First-principles data

SCAN gives titanium molybdenum nitride (TiMo₃N₄) in P2/m a unit cell volume (8 atoms) of 78.73 Å³.

r2SCAN0 gives calcium lutetium oxide (CaLu₂O₄) in Fd3̄m a volume of the conventional unit cell of 833.8 Å³ and a number of atoms in the cell of 56.

HSE06 gives ilmenite-type ZnSnO3 in R-3 a unit cell volume (hexagonal axes, Z = 6) of 342.6 Å³.

rSCAN predicts that PtAg₃ intermetallic in Pm3̄m has a unit cell volume of 66.54 Å³, a number of atoms in the cell of 4 and a volume per atom of 16.64 Å³.

r2SCAN+rVV10 gives B2 SrO a unit cell volume (Z = 1) of 29.46 Å³.

HSE06 predicts that lithium aluminum telluride (LiAlTe₂) in Pna2₁ has a cell volume V (16 atoms) of 482.1 Å³.

r2SCAN predicts that S1 Te1 Zn2 in Cm has a cell volume (16 atoms) of 380.0 Å³.

r2SCAN predicts that ZrFeNi in Imma has a volume of the conventional unit cell of 172.3 Å³ and a number of formula units Z of 4.

HSE06 gives calcium tantalum oxide (Ca₂Ta₂O₇) in Fd3̄m a unit cell volume (88 atoms) of 1135 Å³ and a volume per atom of 12.90 Å³.

optB88-vdW gives Ti3MoSi8 in P2/m a volume of the unit cell (Z = 1) of 173.7 Å³.

r2SCAN gives HfFeCo in Imma a unit cell volume (Z = 4) of 168.8 Å³.

optB86b-vdW predicts that Au1 P1 S4 in I4̄ has a unit cell volume (Z = 2) of 257.6 Å³.

LDA predicts that niobium sulfide (NbS) in P6̄m2 has a unit cell volume of 29.92 Å³ and a number of atoms in the cell of 2.

rSCAN predicts that As1 P1 Sn1 Zn1 in R3m has a cell volume (hexagonal axes, Z = 3) of 287.6 Å³.

LDA predicts that bismuth gallium oxide (BiGaO₃) in P6₃/mmc has a unit cell volume of 132.0 Å³ and a number of atoms in the cell of 10.

HSE06 predicts that Ba2SrO3 in Pnma has a cell volume V (24 atoms) of 475.0 Å³.

SevenNet-0 (machine-learned potential) gives Hf2Si in I4/mcm a volume of the conventional unit cell (Z = 4) of 225.3 Å³.

r2SCAN predicts that zirconium germanide (Zr₂Ge₃) in Pmmn has a unit-cell volume (10 atoms) of 185.1 Å³.

r2SCAN+rVV10 gives Lu4Pt3P4 in P-43m a unit cell volume (Z = 1) of 224.5 Å³.

PBE predicts that iron hafnium oxide (Fe₂Hf₅O₁₃) in C2/m has a unit cell volume of 555.2 Å³, a number of atoms in the cell of 40 and a volume per atom of 13.88 Å³.

r2SCAN gives Sc₂TaAg intermetallic in P4/mmm a unit cell volume of 80.04 Å³ and a number of formula units Z of 1.

r2SCAN gives Nb4V3Mn11 in P4/mmm a volume of the unit cell (18 atoms) of 268.7 Å³ and a volume per atom of 14.93 Å³.

PBEsol gives Ti6C3N2 in C2/m a cell volume V (22 atoms) of 231.9 Å³.

PBEsol predicts that magnesium indium germanide (Mg₄In₄Ge) in Cm has a volume of the unit cell (Z = 2) of 399.0 Å³.